DFT results

crystal & space group & method & result \\
\hline
monoclinic K$_2$UO$_2$F$_4$ & #12 & r²SCAN shifted to the HSE06 gap & refractive index at 589 nm at 43° to the c axis 1.52; real part of the refractive index for E ∥ b at 589 nm 1.55; principal refractive index at 589 nm (46° from a) 1.70 \\
monoclinic Ag$_2$Al$_2$TeSe$_3$ & #5 & r²SCAN+rVV10 & percent change in lattice parameter a per 1% change in volume 0.41; per cent change in b-axis length for a unit-cell volume change of 1 per cent 0.33; Δc/c (%) per 1% ΔV/V 0.24 \\